DFT results

compound	symmetry	method	remark	result
GdK3I6	No. 5	r²SCAN+rVV10	-	cell volume (20 atoms) 931.4 Å³; volume per atom 46.57 Å³
B6Si	No. 166	DFT (PBEsol)	-	volume of the unit cell (hexagonal axes, 42 atoms) 387.7 Å³; volume per atom 9.230 Å³
Pd3VSe4	No. 215	hybrid DFT (HSE06)	-	volume of the conventional unit cell 203.7 Å³; number of formula units Z 1; volume per atom 25.46 Å³
Zr4Sn3HfP2	No. 69	HISS	-	unit cell volume 965.6 Å³; number of atoms in the cell 40; volume per atom 24.14 Å³
CrYSi	No. 129	optB88-vdW	not the ground state; doubtful	cell volume V 107.9 Å³; number of formula units Z 2
Li7N2H	R-3m	DFT (r2SCAN)	-	unit cell volume (hexagonal axes, 30 atoms) 318.6 Å³
rutile niobium dioxide	-	DFT (PBEsol)	-	cell volume V 69.82 Å³; number of atoms in the cell 6; volume per atom 11.64 Å³
Ni2FeMgC	No. 123	OFR2	doubtful	unit-cell volume 54.90 Å³; number of atoms in the cell 5
ScCuSrSe3	No. 62	DFT (r2SCAN)	-	unit-cell volume 559.2 Å³; number of formula units Z 4
NbTi7C4	No. 160	TM	-	volume of the conventional unit cell (hexagonal axes) 479.0 Å³; number of formula units Z 3
ZnHg2Te3	No. 44	PET-OMat-S (machine-learned potential)	-	unit cell volume 411.5 Å³; number of formula units Z 2; volume per atom 34.29 Å³
Ca3GeS2	Cmcm	DFT (r2SCAN)	-	volume of the conventional unit cell 568.8 Å³; number of atoms in the cell 24
HfTe	No. 187	MS-PBEl	-	unit cell volume (2 atoms) 45.83 Å³; volume per atom 22.91 Å³
AuHg2CsSi2Te6	No. 2	r²SCAN+rVV10	-	unit-cell volume (Z = 2) 849.1 Å³
scandium dichloride	No. 225	DFT (r2SCAN)	-	conventional cell volume (Z = 4) 256.4 Å³
CoY3	No. 62	DFT (r2SCAN)	-	cell volume (Z = 4) 416.3 Å³; volume per atom 26.02 Å³
LaRbS2	No. 166	DFT (r2SCAN)	-	cell volume V (hexagonal axes, 12 atoms) 370.1 Å³
RuAlSc2O6	No. 146	SevenNet-0 (machine-learned potential)	-	volume of the unit cell (hexagonal axes, 30 atoms) 322.8 Å³
BiSbGa2O6	Cm	DFT (r2SCAN)	-	unit cell volume (20 atoms) 261.6 Å³
CdZnSeTe	Cc	DFT (PBEsol)	-	volume of the unit cell 445.0 Å³; number of formula units Z 4
In2Rh	No. 225	rMS-RPBEl	-	volume of the unit cell (12 atoms) 253.8 Å³
ZnCd4Se4Te	No. 5	Stillinger-Weber (force field)	-	unit cell volume 554.9 Å³; number of formula units Z 2; volume per atom 27.75 Å³
SnZrS4	No. 26	PET-OMAD-S+D3(BJ) (machine-learned potential)	-	cell volume V (12 atoms) 253.3 Å³
Fe2NbSr3S9	No. 164	DFT (PBEsol)	-	unit-cell volume 300.2 Å³; number of atoms in the cell 15